DFT results

indium aluminum phosphide InAl4P5 (R3m) by r2SCAN => softest optical mode frequency at q = 0 (negative if unstable) 55.10 1/cm, directionally averaged lattice thermal conductivity κL at 300 K 39.21 W/(m K), 300 K lattice thermal conductivity (LTC) transverse to the c axis 51.29 W/(m K), direction-averaged lattice contribution to the thermal conductivity at 300 K with every element isotopically pure 39.27 W/(m K)
LaPdIn (P-62m) by r2SCAN => average phonon frequency of the La atoms 92 1/cm, average phonon frequency of the Pd atoms 90 1/cm, average phonon frequency of the In atoms 103 1/cm
Mn(NH2SO3)2·4H2O (P2_1/c) by r2SCAN+U+rVV10 => electron effective mass 0.50 m_0
rubidium iron aluminum fluoride RbFeAlF6 (Imma) by PBE+U => magnetization M 0.00 μB per atom